Formula	Symmetry	Functional	Result
trigonal Co$_6$Ir intermetallic	P$\bar{3}$m1	PET-OMat-S (machine-learned potential)	unit cell volume (14 atoms) 162.2 Å³
TiNb3Si2C6	P3m1	DFT-r2SCAN	volume of the unit cell 153.1 Å³; number of formula units Z 1; volume per atom 12.76 Å³
rhombohedral sodium lithium silver carbide Na$_2$LiAg$_3$C$_6$	R32	DFT-r2SCAN	conventional cell volume (hexagonal axes) 710.2 Å³; number of formula units Z 3
monoclinic KCO$_2$	C2/m	PET-OMat-S+D3(BJ) (machine-learned potential)	volume of the unit cell (Z = 4) 244.0 Å³
tetragonal Zr$_2$Nb$_2$Zn intermetallic	I4/mmm	DFT-PBEsol	unit cell volume (Z = 2) 185.9 Å³
trigonal titanium vanadium lead germanide TiV$_3$Pb$_2$Ge$_2$	P3m1	PET-OMat-S (machine-learned potential)	conventional cell volume 151.2 Å³; number of atoms in the cell 8
rhombohedral tantalum gallium carbide Ta$_2$GaC	R3m	DFT-r2SCAN	volume of the unit cell (hexagonal axes) 169.7 Å³; number of formula units Z 3
monoclinic lead cadmium selenide PbCd$_5$Se$_6$	C2/m	r2SCAN+rVV10	cell volume 565.8 Å³; number of formula units Z 2